At the r2SCAN with HSE06 band edges level, the Ru vacancy (V_Ru) in P3 Ru1 (space group No. 2) (most favourable growth environment for this defect, position 2i, (x, y, z) = (0.27, 0.07, 0.63)) (remark: further charges may be stable) shows a formation energy with Fermi level in mid gap of 3.48 eV.

At the r2SCAN meta-GGA level, B2 Ba2 Ca1 Pt7 (space group No. 166) shows a quadrupole coupling size (Ca) of 3.75 MHz, a highest NQR line (Ca) of 0.803 MHz and a field gradient's asymmetry (B) of 0.00.

At the HSE06 hybrid DFT level, GaBAs2 (space group R3m) (-0.5% biaxial strain in the (10-10) plane) shows a theoretical band gap of 1.03 eV.

According to DFT-LDA, 1T-PdSe2 (+2% [0001] uniaxial strain, lateral dimensions fixed) has a lowest optical phonon at the zone centre (negative if imaginary) of 119.3 cm⁻¹.

At the r2SCAN+U level, Ge1 Mn1 O6 Te1 (space group No. 163) shows an energy above hull of 0.0 meV/atom, a density of 5.71 g/cm³ and a formation energy with spin-orbit coupling of -1.659 eV/atom.

According to r2SCAN meta-GGA, TaNb2Sn (space group P42/mmc) has a theoretical band gap of 0.00 eV.

According to r2SCAN+rVV10, In (101) in contact with SrO-terminated SrTiO3 (001) (cubic perovskite type) (remark: this method failed a lab check: a work of adhesion's change between two substrates) has a work of separation of 0.65 J/m², a work of adhesion (at most twice the metal's surface energy) of 0.65 J/m² and a contact angle of 75 degrees.

At the r2SCAN meta-GGA level, HfCuGe2 (space group P4/nmm) shows an absorption of a small sphere in water (400 to 700 nm) of 14 μm²/μm³ and an absorption of a small sphere in water (700 to 1350 nm) of 4.9 μm²/μm³.

At the r2SCAN meta-GGA level, Cu2 Ge1 Hg1 S3 Se1 (space group No. 8) shows a theoretical least direct gap of 0.24 eV.

According to r2SCAN meta-GGA, a (10-11)-oriented Al6 C3 N2 surface (space group No. 166) (Al-terminated, with N beneath) has a surface energy of 1.54 J/m2.

According to r2SCAN meta-GGA, Nb1 Pt1 Zr2 (space group No. 123) has a states at the Fermi level per eV per atom of its element (Zr 4d) of 0.67, a states at the Fermi level per eV per atom of its element (Nb 4d) of 1.07 and a states at the Fermi level per eV per atom of its element (Pt 5d) of 0.18.

According to MS1, Ag3 Au1 Se2 (space group No. 166) has a mean electron mass of 0.39 m_e.

According to r2SCAN+rVV10, C1 Mg1 N2 (space group No. 122) has a volume of 13.5 Å³/atom.

At the r2SCAN with the coupling to phonons level, Ge1 Nb1 Tc2 (space group No. 225) shows a Sommerfeld coefficient γ in r2SCAN of 6.89 mJ/(mol K²).

At the r2SCAN meta-GGA level, a (20-3)-oriented Ac7 Rh5 surface (space group No. 12) shows a work function of 2.56 eV.

At the r2SCAN meta-GGA level, Mg1 Pd1 Sm1 (space group No. 189) shows a shear modulus of 20.5 GPa, a Young's modulus of 56.1 GPa, a Poisson ratio of 0.37, a density of 6.96 g/cm³, a hydrostatic bulk modulus of 72.0 GPa and a universal anisotropy index of 0.40.